Calculated properties

monoclinic RbAgTiTe₃ (P2₁/m); r2SCAN+rVV10; electric field gradient V_zz at Rb -2.03 ×10²¹ V/m²; EFG asymmetry (Rb) 0.46; Rb quadrupolar coupling constant C_Q (absolute value) 6.54 MHz; highest pure quadrupole resonance frequency of rubidium 3.38 MHz; electric field gradient V_zz at Ag 0.64 ×10²¹ V/m²; EFG asymmetry (Ag) 0.62
orthorhombic SrNi₂Sn₂ (Fddd); DFT-r2SCAN; electric field gradient V_zz at Sr -4.79 ×10²¹ V/m²; EFG asymmetry (Sr) 0.04; Sr quadrupolar coupling constant C_Q (absolute value) 35.3 MHz; highest pure quadrupole resonance frequency of strontium 5.88 MHz; electric field gradient V_zz at Ni 1.79 ×10²¹ V/m²; EFG asymmetry (Ni) 0.57
tetragonal NiInIO₆ (P4₂nm); DFT-r2SCAN; electric field gradient V_zz at Ni -0.79 ×10²¹ V/m²; EFG asymmetry (Ni) 0.74; Ni quadrupolar coupling constant C_Q (absolute value) 3.10 MHz; highest pure quadrupole resonance frequency of nickel 1.68 MHz; electric field gradient V_zz at In 4.03 ×10²¹ V/m²; EFG asymmetry (In) 0.22
C10H10Br2Cl4CuN2 (P-1); r2SCAN+rVV10; electric field gradient V_zz at Cu -12.2 ×10²¹ V/m²; EFG asymmetry (Cu) 0.12; Cu quadrupolar coupling constant C_Q (absolute value) 65.1 MHz; highest pure quadrupole resonance frequency of copper 32.6 MHz
hexagonal Ba₅Ga₂Al₃Ge (P6̄m2); DFT-r2SCAN; electric field gradient V_zz at Ga -2.45 ×10²¹ V/m²; EFG asymmetry (Ga) 0.00; Ga quadrupolar coupling constant C_Q (absolute value) 10.1 MHz; highest pure quadrupole resonance frequency of gallium 5.06 MHz; electric field gradient V_zz at Al -1.00 ×10²¹ V/m²; EFG asymmetry (Al) 0.56
triclinic CuAu₄Zn₇ (P1̄); DFT-r2SCAN; electric field gradient V_zz at Cu -4.14 ×10²¹ V/m²; EFG asymmetry (Cu) 0.14; Cu quadrupolar coupling constant C_Q (absolute value) 22.0 MHz; highest pure quadrupole resonance frequency of copper 11.0 MHz
hexagonal LaAg₂In (P6₃/mmc); DFT-r2SCAN; electric field gradient V_zz at La 0.87 ×10²¹ V/m²; EFG asymmetry (La) 0.00; La quadrupolar coupling constant C_Q (absolute value) 4.35 MHz; highest pure quadrupole resonance frequency of lanthanum 0.932 MHz; electric field gradient V_zz at Ag 2.17 ×10²¹ V/m²; EFG asymmetry (Ag) 0.00
hexagonal Y(CO₃)F (P6̄2m); DFT-r2SCAN; electric field gradient V_zz at Y 1.41 ×10²¹ V/m²; EFG asymmetry (Y) 0.33; electric field gradient V_zz at C 3.27 ×10²¹ V/m²; EFG asymmetry (C) 0.04
hexagonal Cr₅Ge₃C (P6₃/mcm); DFT-r2SCAN; electric field gradient V_zz at Ge 9.28 ×10²¹ V/m²; EFG asymmetry (Ge) 0.86; Ge quadrupolar coupling constant C_Q (absolute value) 44.0 MHz; highest pure quadrupole resonance frequency of germanium 6.87 MHz; electric field gradient V_zz at C -0.46 ×10²¹ V/m²; EFG asymmetry (C) 0.00
orthorhombic Sc₆CrRu₅ (Cmmm); DFT-r2SCAN; electric field gradient V_zz at Cr 0.86 ×10²¹ V/m²; EFG asymmetry (Cr) 0.09; Cr quadrupolar coupling constant C_Q (absolute value) 3.12 MHz; highest pure quadrupole resonance frequency of chromium 1.56 MHz
BiFeF6 (R-3); r2SCAN+U; electric field gradient V_zz at F 9.25 ×10²¹ V/m²; EFG asymmetry (F) 0.26
tetragonal Ti₃WMn₂ (P4/mmm); DFT-r2SCAN; electric field gradient V_zz at W 12.0 ×10²¹ V/m²; EFG asymmetry (W) 0.00; electric field gradient V_zz at Mn -1.21 ×10²¹ V/m²; EFG asymmetry (Mn) 0.00; Mn quadrupolar coupling constant C_Q (absolute value) 9.66 MHz; highest pure quadrupole resonance frequency of manganese 2.90 MHz